Calculated properties

At the MGGAC level, C22H15I2O6P in P1, No. 1 shows a conduction-band effective mass of 4.08 m_e.
At the DFT (r2SCAN) level, Sc6Cu2Ga in Immm, No. 71 shows an average Bader volume of Sc of 15.7 Å3, an average Bader volume of Cu of 26.0 Å3 and an average Bader volume of Ga of 36.2 Å3.
According to DFT (r2SCAN), MgTa2S4 in Imm2, No. 44 (300 K) has a 50% thermal conductivity accumulation frequency of 76 cm-1 and a 90% thermal conductivity accumulation frequency of 124 cm-1.
According to r2SCAN with HSE06 band edges, Al vacancy in Ag2Al2TeS3 in C2 (in the growth that favours it most) has an energy of formation for net charge +3 with the electron chemical potential at the VBM of 1.63 eV, an energy of formation for net charge +2 with the electron chemical potential at the VBM of 1.80 eV, an energy of formation for net charge +1 with the electron chemical potential at the VBM of 2.11 eV, an energy of formation for net charge 0 with the electron chemical potential at the VBM of 2.88 eV, an energy of formation for net charge -1 with the electron chemical potential at the VBM of 3.98 eV and an energy of formation for net charge -2 with the electron chemical potential at the VBM of 5.37 eV.
According to DFT (r2SCAN), Y2MgAu4In in P4/mmm, No. 123 has a mean Bader charge on yttrium atoms of 1.78 e, a mean Bader charge on magnesium atoms of 1.57 e, a mean Bader charge on gold atoms of -1.37 e and a mean Bader charge on indium atoms of 0.36 e.
According to HSE06 with spin–orbit coupling, Zr2Ni2GaSb in I-42d, No. 122 has a Seebeck coefficient S of the undoped material at 600 K of -281 μV K⁻¹ and a Seebeck coefficient S of the undoped material at 900 K of -231 μV K⁻¹.
At the DFT (LDA) level, CaCl2 in P42/mnm shows a theoretical VBM–CBM gap of 5.07 eV. In the lab, CaCl2 (Pnnm) shows a band gap of 10.5 eV (single crystal, XPS and quantum yield).
According to r2SCAN+U, K2NaVOF5 in I4mm has a m*_DOS (electrons) of 13 m_e, a NC (300 K) of 1.2e+21 cm^-3, a gap to the next-higher conduction band in the same spin channel of 0.00 eV, an energy separation to the opposite-spin conduction band minimum of 0.78 eV, a mh of 14 m_e and a density-of-states mass md* for holes of 11 m_e.
At the DFT (r2SCAN) level, SrZr4(AsO4)6 in R-3, No. 148 (300 K) shows an isochoric heat capacity Cv of 1.88 MJ/(m³ K).
At the DFT (r2SCAN) level, La2PdPt4Sb3 in P-4m2, No. 115 shows a theoretical VBM–CBM gap of 0.00 eV.
At the Boltzmann equation in r2SCAN, with W's mass set to 24.3 level, Mg3WN4 in Pmn21 (temperature: 300, mass of: W, mass: 24.3) shows an average lattice thermal conductivity at 300 K (BTE, r2SCAN) with the atomic mass of one element changed of 43.88 W m-1 K-1, a largest principal value of the r2SCAN BTE lattice thermal conductivity tensor at 300 K with the mass of one element artificially altered of 47.23 W m-1 K-1, a lattice thermal conductivity along the least conductive direction at 300 K (BTE, r2SCAN, one element's atomic mass modified) of 40.05 W m-1 K-1, a ratio of κph along the most conductive direction to that along the least conductive at 300 K with one element assigned a different mass (Boltzmann transport, r²SCAN meta-GGA) of 1.18, a direction-averaged κL at 300 K without isotope scattering (r2SCAN phonon BTE, modified atomic mass for one element) of 46.42 W m-1 K-1 and an average phonon linewidth-to-frequency ratio at 300 K from the r2SCAN Boltzmann transport equation with the mass of one element modified of 0.60 %.
According to r2SCAN+rVV10, 74.3TiO2–13.8Nb2O5–6La2O3–6ZrO2 glass (mol%) (remark: a learned potential made the glass) has a Cahill-Pohl minimum thermal conductivity at 300 K of 1.0 W m-1 K-1, a κ_min (Cahill-Pohl, high-T limit) of 1.2 W m-1 K-1, a compressional wave velocity of 5.62 km/s and a transverse sound velocity vt of 2.97 km/s.
According to r2SCAN with spin–orbit coupling, electrons in SrSnS2 in Cm (remark: The undoped crystal's own electrons and holes change the coefficient by 10 μV/K or more up to 10¹⁸ per cm³ at 900 K, and the second set's often at heavier doping and lower temperature too. Those values hang on the gap, and on giving electrons and holes the same relaxation time. r2SCAN usually makes a gap too narrow. HSE06 gives these bands a gap of 0.82 eV) has a thermopower at 300 K for a doping level of 1e+18 cm⁻³ of -392 μV K⁻¹, a thermopower at 300 K for a doping level of 1e+19 cm⁻³ of -200 μV K⁻¹ and a thermopower at 300 K for a doping level of 1e+20 cm⁻³ of -61 μV K⁻¹.
According to a dielectric-dependent hybrid with spin–orbit coupling, the PbTi0.5Sn0.5O3/Bi0.5La0.5ScO3 heterojunction on a (001) KSbO3 substrate has a VBM of PbTi0.5Sn0.5O3 relative to Bi0.5La0.5ScO3 of -0.054 eV, a theoretical energy gap of PbTi0.5Sn0.5O3 of 3.208 eV and a theoretical energy gap of Bi0.5La0.5ScO3 of 3.790 eV.
According to DFT (r2SCAN), the (102) face of HfTe4 in P2_1/m, No. 11 has a specific surface energy of 0.11 J/m^2.
According to PBEsol+DMFT, Co5Cu3 in Pmm2 has a max. long-lived d moment (PM state) of 1.012 Bohr magnetons, a maximum short-time (τ = 0) d-shell moment of 1.635 Bohr magnetons and a m*/m_band of 2.519.
At the r2SCAN+rVV10 level, VWReSe3S3 in P6_3, No. 173 shows a magnetic moment per atom of 0.00 μB per atom.
According to hybrid DFT (HSE06), a vacant Zn site in Zn3InGaO6 in R3m, No. 160 (site at 0 0 0.12, multiplicity 3, Wyckoff letter a) (remark: further charges may be stable) has a transition level ε(3+/+) measured from the VBM of 0.54 eV, a transition level ε(3+/+) measured down from the CBM of 2.26 eV, a transition level ε(+/-) measured from the VBM of 0.97 eV, a transition level ε(+/-) measured down from the CBM of 1.83 eV, a transition level ε(-/2-) measured from the VBM of 1.31 eV and a transition level ε(-/2-) measured down from the CBM of 1.48 eV.
According to r2SCAN+rVV10, BiCuP2Se6 in P-31c, No. 163 has a Bi 6s electron count per atom (filled states) of 2.0, a mean energy of the filled bismuth 6s states measured from the valence band edge of -10.93 eV, a Bi 6p electron count per atom (filled states) of 2.3, a Cu 3d electron count per atom (filled states) of 9.8, a mean energy of the filled copper 3d states measured from the valence band edge of -1.41 eV and a P 3p electron count per atom (filled states) of 3.1.
According to DFT (r2SCAN), RbAlF4 in P4/mmm, No. 123 has a shear modulus of 35.9 GPa, an E-modulus of 91.0 GPa, a Poisson's ratio of 0.27, a crystallographic density Dx of 3.73 g/cm^3, a bulk modulus of 62.6 GPa and an elastic anisotropy (universal index) of 1.3.
At the r2SCAN+rVV10 level, Fm-3m Ag(100) on C2/m SrBi2O4(100) shows a shortest interfacial contact distance of 2.95 Å and an interface dipole barrier of 1.25 eV.
According to r2SCAN with spin–orbit coupling, CoIr2Al3 in P4/mmm, No. 123 has an orbital contribution to the Co magnetic moment with spins oriented along the c axis of 0.021 Bohr magnetons.
At the DFT-PBEsol level, NaBr in P4_2/mnm, No. 136 shows a total (electronic + ionic) dielectric constant of 3.9. When NaBr (Fm-3m) is measured, the static permittivity is 5.99 (at 2 MHz).
At the DFT (r2SCAN) level, Zr2TaFe in P4mm shows a nearest-neighbour Ta–Fe distance of 2.61 Å, a nearest-neighbour Zr–Fe distance of 2.84 Å and a nearest-neighbour Zr–Ta distance of 3.04 Å.